DFT (LDA) predicts that PdPt6Ti (space group P4/mmm, no. 123) has a DOS near EF (about ±0.2 eV) of 0.943 states/eV per atom.
r2SCAN-L predicts that Ti3Te4 (space group C2/m) has a DOS near EF (about ±0.2 eV) of 0.943 states/eV per atom.
vdW-DF3-opt2 predicts that NiPtW (space group I4mm, no. 107) has a DOS near EF (about ±0.2 eV) of 0.857 states/eV per atom and a Fermi velocity averaged over the Fermi surface of 3.897 10⁵ m/s.
LDA+SOC gives Pt5ZnP (space group P4/mmm, no. 123) a DOS near EF (about ±0.2 eV) of 0.467 states/eV per atom.